First-principles data

When a (110)-oriented surface of Ni2TiSi (nickel titanium silicide) [Fm-3m, #225] is calculated with RPBE (remark: on (110), with the saddle 0.33 eV below the gas), the dissociative adsorption barrier of gas-phase H2O (RPBE) is 0.00 eV.